Calculated properties

Nb4InGa [C2/m] | DFT (r2SCAN) | unit cell volume: 218.4 Å³ | number of atoms in the cell: 12 | volume per atom: 18.20 Å³
NiCuAl [F-43m] | DFT-PBE | unit cell volume (12 atoms): 173.6 Å³
Co2NiPt3 [C2/m] | DFT (r2SCAN) | unit cell volume (Z = 4): 322.3 Å³
BeZnTe2 [P-4m2] | DFT (r2SCAN) | unit cell volume (Z = 1): 102.2 Å³
HfTiMoCu [P4mm] | r²SCAN+SOC | unit cell volume: 65.22 Å³ | number of atoms in the cell: 4
Ca3In2N4 [C2/c] | DFT (r2SCAN) | unit cell volume (36 atoms): 564.5 Å³ | volume per atom: 15.68 Å³
BaMg3O4 [P21/m] | DFT (r2SCAN) | unit cell volume: 1029 Å³ | number of atoms in the cell: 80
Tl3TaO4 [I-43m] | DFT-PBEsol | unit cell volume (Z = 2): 313.7 Å³
AuSn2Se [R-3m] | r²SCAN+rVV10 | unit cell volume (hexagonal axes, 12 atoms): 286.1 Å³
Nb5WCo4 [P4/mmm] | DFT (LDA) | unit cell volume: 140.2 Å³ | number of atoms in the cell: 10
TbB2 [P6/mmm] | PBE+D3 | unit cell volume (3 atoms): 35.94 Å³
ordered Cd0.5Zn0.5SiAs2 [I-4] | DFT (LDA) | unit cell volume: 356.7 Å³ | number of atoms in the cell: 16
CaThGe3 [Pmmn] | DFT (r2SCAN) | unit cell volume (10 atoms): 238.1 Å³ | volume per atom: 23.81 Å³
Ba2CoSbO6 [I4/mmm] | DFT (r2SCAN) | unit cell volume: 267.8 Å³ | number of formula units Z: 2 | volume per atom: 13.39 Å³
Sc3CoAl3Ga2 [P-62m] | DFT (r2SCAN) | unit cell volume: 152.7 Å³ | number of atoms in the cell: 9
CaI2 [Pbcn] | DFT (r2SCAN) | unit cell volume: 498.7 Å³ | number of formula units Z: 4